Computed values

r²SCAN gives a Cl_O-Zn_Al pair in α-Al2O3 a minimum computed energy of the pair at 3.22 Å relative to the pair at its shortest separation (total charge 0) of 0.53 eV, a minimum computed energy of the pair at 3.43 Å relative to the pair at its shortest separation (total charge 0) of 0.50 eV, a minimum computed energy of the pair at 3.56 Å relative to the pair at its shortest separation (total charge 0) of 0.57 eV, a minimum computed energy of the pair at 3.86 Å relative to the pair at its shortest separation (total charge 0) of 0.46 eV, a minimum computed energy of the pair at 4.16 Å relative to the pair at its shortest separation (total charge 0) of 0.61 eV and a minimum computed energy of the pair at 4.33 Å relative to the pair at its shortest separation (total charge 0) of 0.73 eV.
r²SCAN gives a B_Ga-Te_As pair in ZB GaAs a minimum computed energy of the pair at 4.7 Å relative to the pair at its shortest separation (total charge +1) of 0.03 eV.
r²SCAN predicts that a Si_B-V_B pair in BN (space group F-43m, cubic) has a minimum computed energy of the pair at 3.61 Å relative to the pair at its shortest separation (total charge -2) of 0.80 eV.
r²SCAN gives a Ca_Hf-La_Hf pair in monoclinic HfO2 a minimum computed energy of the pair at 4.54 Å relative to the pair at its shortest separation (total charge -3) of -0.09 eV.
r²SCAN predicts that a Si_Ga-Te_P pair in zinc-blende GaP (space group F-43m, cubic) has a minimum computed energy of the pair at 4.52 Å relative to the pair at its shortest separation (total charge +2) of -0.24 eV.
r²SCAN gives a N_O-Na_Sn pair in α-SnO (space group P4/nmm, tetragonal) a minimum computed energy of the pair at 4.24 Å relative to the pair at its shortest separation (total charge -2) of -0.62 eV and a minimum computed energy of the pair at 4.41 Å relative to the pair at its shortest separation (total charge -2) of -0.46 eV.
r²SCAN predicts that an In_Cd-P_Te pair in cubic CdTe has a minimum computed energy of the pair at 5.44 Å relative to the pair at its shortest separation (total charge 0) of 0.29 eV.
r²SCAN gives a N_O-Zr_Si pair in alpha-quartz SiO2 a minimum computed energy of the pair at 3.53 Å relative to the pair at its shortest separation (total charge -1) of -0.61 eV and a minimum computed energy of the pair at 3.62 Å relative to the pair at its shortest separation (total charge -1) of -0.88 eV.
r²SCAN gives a Ca_Zr-Ti_Zr pair in monoclinic ZrO2 (space group P21/c, monoclinic) a minimum computed energy of the pair at 4.56 Å relative to the pair at its shortest separation (total charge -2) of 0.25 eV.